Crystal  Symmetry  System  Theory  Remark  Result  experimental value
Sc4IrAu  P4/mmm  -  WC  -  density of states within about 0.2 eV of the Fermi level 1.534 states/eV per atom  -
manganese germanium nitride (MnGeN2)  Pmc21  -  r2SCAN  -  largest atomic moment 3.78 μB; magnetisation 0.00 T; lead of parallel spins over the best other order -304.4 meV per magnetic atom  MnGeN2 (phase not stated): ordered moment = 4.8 μB (for Mn, 4.2 K)
K3NaTh2O6  C2/c  vanadium substitutional on thorium, site 4e at 0 0.25 0.25  r2SCAN with HSE06 band edges  -  unpaired electrons (charge +1) 0.00; unpaired electrons (charge 0) 1; unpaired electrons (charge -1) 2; unpaired electrons (charge -2) 3  -
VMnCoSi  F-43m  (110) slab, 4.0 Å film  optPBE-vdW  doubtful  net magnetic moment 0.15 μB/atom  -
Pt2Te3  R-3m  -  r2SCAN+rVV10  -  vibrational free energy (50 K) 23 meV/atom; vibrational free energy (100 K) 17 meV/atom; vibrational free energy (200 K) -7 meV/atom; vibrational free energy (298 K) -43 meV/atom; vibrational free energy (600 K) -198 meV/atom; vibrational free energy (1000 K) -462 meV/atom  -
C18H17N3OS  P-1  -  HSE06  -  calculated band gap 3.62 eV  -
Co3Ir2  C2/m  -  r2SCAN  -  largest atomic moment 2.09 μB; magnetisation 1.31 T; size of the spin polarisation at Fermi level 49 %; lead of parallel spins over the best other order 27 meV per magnetic atom  -
tetragonal tungsten disilicide  -  -  LAK  -  formation energy -0.20 eV/atom  formation enthalpy = -93.5 kJ/mol (298 K)